DFT results

[r²SCAN+rVV10] C13H10INO4 (P-1, triclinic): E_above_hull = 271 meV per atom, E_coh = 5.11 eV/atom, density = 2.02 g/cm³, formation energy with SOC = -0.235 eV/atom
[r²SCAN+rVV10] BaSCl (Immm): E_above_hull = 36 meV per atom, E_coh = 4.53 eV/atom, density = 3.55 g/cm³
[DFT-r2SCAN] SrGe7N10 (Pc, monoclinic): E_above_hull = 35 meV per atom, E_coh = 4.53 eV/atom, density = 4.88 g/cm³
[r²SCAN+rVV10] Cd3TeSe2 (Fdd2): E_above_hull = 8 meV per atom, E_coh = 2.63 eV/atom, density = 5.69 g/cm³, formation energy with SOC = -0.644 eV/atom
[DFT-r2SCAN] Li6OsN4 (P42/nmc): E_above_hull = 0.0 meV per atom, E_coh = 3.85 eV/atom, density = 4.46 g/cm³, formation energy with SOC = -0.514 eV/atom
[r²SCAN+rVV10] CsKThBr6 (P-31c): E_above_hull = 58 meV per atom, E_coh = 3.87 eV/atom, density = 3.72 g/cm³, formation energy with SOC = -1.983 eV/atom
[r²SCAN+rVV10] OsCs2BrCl5 (I4mm, tetragonal): E_above_hull = 2 meV per atom, E_coh = 3.51 eV/atom, density = 4.45 g/cm³, formation energy with SOC = -1.494 eV/atom
[DFT-r2SCAN] CeSrCs2O4 (P2/m, monoclinic): E_above_hull = 0.0 meV per atom, E_coh = 4.95 eV/atom, density = 5.72 g/cm³
[r²SCAN+rVV10] C14H12N2O4Pb (P-1, triclinic): E_above_hull = 144 meV per atom, E_coh = 5.17 eV/atom, density = 2.47 g/cm³, formation energy with SOC = -0.310 eV/atom
[r²SCAN+rVV10] KTlZrBr6 (P-31c): E_above_hull = 59 meV per atom, E_coh = 3.55 eV/atom, density = 4.16 g/cm³, formation energy with SOC = -1.514 eV/atom
[r²SCAN+U] CrSi4O10 (P-1, triclinic): E_above_hull = 95 meV per atom, density = 2.34 g/cm³
[r²SCAN+rVV10] C9H23N3Si (P-1, triclinic): E_above_hull = 179 meV per atom, E_coh = 4.09 eV/atom, density = 1.14 g/cm³